GGA-PBE gives Na4MnAsCl3 in P4/nmm a net magnetic moment of 0.00 μB/formula unit.
LAK gives LiAlSi in Pnma a magnetic moment of 0.00 μB per formula unit.
r²SCAN gives EuLuSb in I4/mmm a total spin moment of 8.0 μB per formula unit.
r²SCAN gives intermetallic ZrAuZn₂ in Cmcm, orthorhombic a M_tot per f.u. of 0.00 μB.